First-principles data

At the r2SCAN+U level, MgTi2O4 (space group I41/a) shows a mean spins with what they induce (Ti) of 1 μB.
According to r2SCAN+U, F4TiTl (space group C2/c, monoclinic) has a mean spins with what they induce (Ti) of 1 μB.
At the r2SCAN+U level, BaHo2CoO5 (space group Pnma) shows a mean spins with what they induce (Co) of 3 μB.
According to DFT-r2SCAN, Ni7Rh2Y3 (space group R-3m, rhombohedral) has a mean spins with what they induce (Rh) of 0.46 μB.
At the DFT-r2SCAN level, BaMnS3 (space group Pnma) shows a mean spins with what they induce (Mn) of 2.9 μB.
At the r2SCAN+U level, CuO5SrTe (space group C2/c, monoclinic) shows a mean spins with what they induce (Cu) of 1 μB.
At the r2SCAN+U level, Ca5Co2O12Sc2 (space group C2, monoclinic) shows a mean spins with what they induce (Co) of 1 μB.
At the r2SCAN+U level, EuTl3 (space group Pm-3m, cubic) shows a mean spins with what they induce (Eu) of 7.25 μB.
At the r2SCAN+U+rVV10 level, Cs2I5Ti (space group I4mm, tetragonal) shows a mean spins with what they induce (Ti) of 1 μB.
At the r2SCAN+U+rVV10 level, I4InMnRb (space group P21/m, monoclinic) shows a mean spins with what they induce (Mn) of 5 μB.
According to DFT-r2SCAN, Cs2KO4Ru (space group I-4, tetragonal) has a mean spins with what they induce (Ru) of 1 μB.
According to DFT-r2SCAN, Li2O7Ru2Sr (space group I4/mmm, tetragonal) has a mean spins with what they induce (Ru) of 2.54 μB.